Simulation summary

Formula; Space group; Functional; Result
Ba₃Ge₂Si; Pnma; r2SCAN meta-GGA; "cell volume V 806.2 Å³; number of atoms in the cell 24; volume per atom 33.59 Å³"
Ge₅SnS₄Se₂; P-3m1; DFT (PBEsol); "cell volume V 246.8 Å³; number of atoms in the cell 12"
cubic BaSnO₃; -; DFT (PBE); "cell volume V 72.60 Å³; number of formula units Z 1"
Al₂Se₃; R-3c; DFT (PBEsol); cell volume V (hexagonal axes, Z = 6) 610.1 Å³
alpha-V₂O₅; -; DFT (PBEsol); "cell volume V 178.2 Å³; number of formula units Z 2"
PbHfS₃; Pnma; r2SCAN meta-GGA; cell volume V (Z = 4) 485.8 Å³
fluorite CdF₂; Fm-3m; r²SCAN+rVV10; cell volume V (Z = 4) 154.4 Å³
Sr₂TiSnO₆; I4/m; PBEsol+U; "cell volume V 254.0 Å³; number of formula units Z 2"